First-principles data

* PdBe3 (I4/mmm): r²SCAN unit cell volume 78.64 Å³, number of formula units Z 2
* In3GaTe2Se2 (P3m1, No. 156): MACE-MPA-0+D3(BJ) (machine-learned potential) unit cell volume 249.4 Å³, number of atoms in the cell 8
* SrCa2Te3 (Immm): HSE06 unit cell volume (Z = 2) 409.8 Å³
* Cs2SI4 (I4/mmm, No. 139): PET-MAD-S 1.6 (machine-learned potential) unit cell volume 721.2 Å³, number of formula units Z 2, volume per atom 51.51 Å³
* LiCuO2 (P-4m2, No. 115): r²SCAN+U+rVV10 unit cell volume 152.2 Å³, number of atoms in the cell 16
* PtAg5 (Cmmm, No. 65): EAM (force field) unit cell volume 195.4 Å³, number of formula units Z 2, volume per atom 16.28 Å³
* ScNaNbVO7 (P1): PBEsol unit cell volume (Z = 1) 152.4 Å³
* Ge3Sc2Se3Te3 (R3m, No. 160): r²SCAN+rVV10 unit cell volume (hexagonal axes, 33 atoms) 869.0 Å³
* In3GaAl2As6 (P3m1, No. 156): GFN1-xTB (tight binding) unit cell volume (Z = 1) 296.2 Å³
* BaMg3O4 (Cmmm, No. 65): PBEsol+D3(BJ) unit cell volume (16 atoms) 194.9 Å³
* Cd7S4Se3 (Imm2, No. 44): Stillinger-Weber (force field) unit cell volume (28 atoms) 728.8 Å³, volume per atom 26.03 Å³
* K2TlAgF6 (R3): r²SCAN unit cell volume (hexagonal axes) 548.4 Å³, number of atoms in the cell 30